Ba3Hf2VO9 in #12 by r²SCAN+U → unsigned quadrupole coupling constant (QCC) of V 5.29 MHz, highest V NQR frequency 1.13 MHz
K2CuGeBr5 in #36 by r²SCAN+rVV10 → unsigned quadrupole coupling constant (QCC) of Ge 18.2 MHz, highest Ge NQR frequency 3.02 MHz
Hf2GaGe in #11 by r²SCAN → unsigned quadrupole coupling constant (QCC) of Ge 18.8 MHz, highest Ge NQR frequency 3.05 MHz
BaMg4Pd in #51 by r²SCAN → unsigned quadrupole coupling constant (QCC) of Pd 66.4 MHz, highest Pd NQR frequency 17.8 MHz
Cs3RbK4I8 in #166 by r²SCAN+rVV10 → unsigned quadrupole coupling constant (QCC) of Rb 4.31 MHz, highest Rb NQR frequency 2.15 MHz
SrPd2As2 in P4/mmm by r²SCAN → unsigned quadrupole coupling constant (QCC) of As 124 MHz, highest As NQR frequency 62.0 MHz
GaBi2 in #191 by r²SCAN+rVV10 → unsigned quadrupole coupling constant (QCC) of Bi 86.6 MHz, highest Bi NQR frequency 14.4 MHz
HfTi2Pd4Sb4 in I-42m by r²SCAN → unsigned quadrupole coupling constant (QCC) of Ti 1.61 MHz, highest Ti NQR frequency 0.344 MHz
PbAc2I2 in #166 by r²SCAN+rVV10 → unsigned quadrupole coupling constant (QCC) of I 61.7 MHz, highest I NQR frequency 18.5 MHz
Rb2HgZn2Cl6 in P-1 by r²SCAN+rVV10 → unsigned quadrupole coupling constant (QCC) of Zn 19.5 MHz, highest Zn NQR frequency 5.36 MHz
RbAlW2O8 in P-3m1 by r²SCAN → unsigned quadrupole coupling constant (QCC) of Al 0.171 MHz, highest Al NQR frequency 0.051 MHz, electric field gradient (EFG) Vzz at tungsten nuclei 6.32 ×10²¹ V/m², W-site field-gradient asymmetry parameter 0.00
CaZnBi in C2/m by r²SCAN+rVV10 → unsigned quadrupole coupling constant (QCC) of Zn 15.7 MHz, highest Zn NQR frequency 4.30 MHz, electric field gradient (EFG) Vzz at bismuth nuclei 12.4 ×10²¹ V/m², Bi-site field-gradient asymmetry parameter 0.45, unsigned quadrupole coupling constant (QCC) of Bi 127 MHz, highest Bi NQR frequency 20.8 MHz
Li4HfRuO6 in C2 by r²SCAN → unsigned quadrupole coupling constant (QCC) of Ru 231 MHz, highest Ru NQR frequency 68.9 MHz
SrCuIrO6 in C2 by r²SCAN → unsigned quadrupole coupling constant (QCC) of Cu 81.1 MHz, highest Cu NQR frequency 40.6 MHz
CsSnSbI6 in P312 by r²SCAN+rVV10 → unsigned quadrupole coupling constant (QCC) of I 507 MHz, highest I NQR frequency 134 MHz
Mn2Pd8S in #71 by r²SCAN → unsigned quadrupole coupling constant (QCC) of S 3.40 MHz, highest S NQR frequency 1.70 MHz
RaPbBr4 in #123 by r²SCAN+rVV10 → unsigned quadrupole coupling constant (QCC) of Br 61.0 MHz, highest Br NQR frequency 34.7 MHz
NaZnCrCl6 in #163 by r²SCAN+U → unsigned quadrupole coupling constant (QCC) of Zn 1.53 MHz, highest Zn NQR frequency 0.459 MHz, electric field gradient (EFG) Vzz at chromium nuclei 0.109 ×10²¹ V/m², Cr-site field-gradient asymmetry parameter 0.06, unsigned quadrupole coupling constant (QCC) of Cr 0.397 MHz, highest Cr NQR frequency 0.198 MHz
Ca3MgGa in #63 by r²SCAN → unsigned quadrupole coupling constant (QCC) of Ga 3.40 MHz, highest Ga NQR frequency 1.70 MHz
Ca3Au4Zn2In2 in #164 by r²SCAN → unsigned quadrupole coupling constant (QCC) of In 22.1 MHz, highest In NQR frequency 3.68 MHz
MgZrNi2 in #123 by r²SCAN → unsigned quadrupole coupling constant (QCC) of Zr 1.79 MHz, highest Zr NQR frequency 0.537 MHz, electric field gradient (EFG) Vzz at nickel nuclei -1.61 ×10²¹ V/m², Ni-site field-gradient asymmetry parameter 0.00, unsigned quadrupole coupling constant (QCC) of Ni 6.30 MHz, highest Ni NQR frequency 3.15 MHz
Hf2ZrMn in #123 by r²SCAN → unsigned quadrupole coupling constant (QCC) of Zr 12.1 MHz, highest Zr NQR frequency 3.62 MHz, electric field gradient (EFG) Vzz at manganese nuclei -0.99 ×10²¹ V/m², Mn-site field-gradient asymmetry parameter 0.00, unsigned quadrupole coupling constant (QCC) of Mn 7.94 MHz, highest Mn NQR frequency 2.38 MHz
LaPdPtSi2 in #129 by r²SCAN → unsigned quadrupole coupling constant (QCC) of Pd 24.9 MHz, highest Pd NQR frequency 7.48 MHz
Ra2GdCu2CoO7 in #47 by r²SCAN+U → unsigned quadrupole coupling constant (QCC) of Co 123 MHz, highest Co NQR frequency 25.7 MHz